DFT results

Formula  Symmetry  Functional  B_0 [GPa]
InRuO4  P2/c  r2SCAN  188